formula & theory & result \\
\hline
TbAs(100)/ZnGa$_2$O$_4$(100) interface & r2SCAN+rVV10 & minimum distance across the interface d$_{min}$ 2.15 angstrom; interface dipole Δ -2.10 eV \\
TiB$_2$(10-11)/TiCoSb(110) interface & r2SCAN+rVV10 & minimum distance across the interface d$_{min}$ 2.16 angstrom; interface dipole Δ 0.52 eV \\
MgAu(111)/CaAgP(10-10) interface & r2SCAN+rVV10 & minimum distance across the interface d$_{min}$ 2.51 angstrom; interface dipole Δ 0.54 eV \\
Sr(0001)/MgO(100) interface & r2SCAN+rVV10 & minimum distance across the interface d$_{min}$ 3.06 angstrom \\
Sb$_2$Te(0001)/Nb$_2$O$_5$(100) interface & r2SCAN+rVV10 & minimum distance across the interface d$_{min}$ 3.03 angstrom; interface dipole Δ -0.76 eV \\
Al(100)/MnS(100) interface & r2SCAN+rVV10 & minimum distance across the interface d$_{min}$ 2.59 angstrom; interface dipole Δ 0.408 eV \\
Hf(10-10)/ScAlN$_2$(010) [wurtzite (10-10)] interface & r2SCAN+rVV10 & minimum distance across the interface d$_{min}$ 2.09 angstrom; interface dipole Δ 2.09 eV \\
NbPd$_3$(001)/CaS(100) interface & r2SCAN+rVV10 & minimum distance across the interface d$_{min}$ 2.56 angstrom; interface dipole Δ 2.11 eV \\
Sr(10-11)/CaO(100) interface & r2SCAN+rVV10 & minimum distance across the interface d$_{min}$ 2.58 angstrom; interface dipole Δ 1.79 eV \\
fcc Co(110)/GaSb(110) interface & r2SCAN+rVV10 & minimum distance across the interface d$_{min}$ 2.46 angstrom; interface dipole Δ 0.09 eV \\
Cu$_3$TaTe$_4$(110)/NiFe$_2$O$_4$(100) [spinel (110)] interface & r2SCAN+rVV10 & minimum distance across the interface d$_{min}$ 1.93 angstrom \\
Im-3m Mo(100) on P42/mnm MgF2(110), fit 3 & r2SCAN+rVV10 & minimum distance across the interface d$_{min}$ 2.18 angstrom; interface dipole Δ -0.162 eV \\